{"formula": "karrooite (magnesium dititanate)", "sg": "Cmcm, #63", "case": "temperature: 300, grain: 50", "xc": "Boltzmann equation in r²SCAN+U", "average lattice thermal conductivity at 300 K from the Boltzmann transport equation with r2SCAN+U [W m-1 K-1]": 10.90, "κ_lat along the lowest-conductivity axis (T = 300 K, BTE, r²SCAN+U) [W m-1 K-1]": 10.20, "lattice thermal conductivity anisotropy κ_max/κ_min at 300 K (r2SCAN+U, BTE)": 1.15, "mean relative phonon linewidth at 300 K (BTE, r2SCAN+U) [%]": 2.60, "proportion of κ_lat due to intermode phonon tunnelling at 300 K (Boltzmann transport, r²SCAN+U) [%]": 6.21, "average lattice thermal conductivity at 300 K for a grain size of 50 nm (BTE, r2SCAN+U) [W m-1 K-1]": 5.18}